Calculated properties

1. Nb2Ca2O7 (C2/m, no. 12), temp. 600 K: r2SCAN cutoff frequency for 50% of the phonon heat transport in 100 nm grains 68 cm⁻¹, cutoff frequency for 90% of the phonon heat transport in 100 nm grains 337 cm⁻¹
2. Co3LaO6 (C2/m, no. 12), temp. 600 K: r2SCAN+U cutoff frequency for 50% of the phonon heat transport in 100 nm grains 222 cm⁻¹, cutoff frequency for 90% of the phonon heat transport in 100 nm grains 364 cm⁻¹
3. Bi3Ba4KO (I4/mcm, no. 140), temp. 300 K: r2SCAN+rVV10 cutoff frequency for 50% of the phonon heat transport in 100 nm grains 30 cm⁻¹, cutoff frequency for 90% of the phonon heat transport in 100 nm grains 121 cm⁻¹
4. BaGe2F6 (C2/c, no. 15), temp. 300 K: r2SCAN cutoff frequency for 50% of the phonon heat transport in 100 nm grains 32 cm⁻¹, cutoff frequency for 90% of the phonon heat transport in 100 nm grains 159 cm⁻¹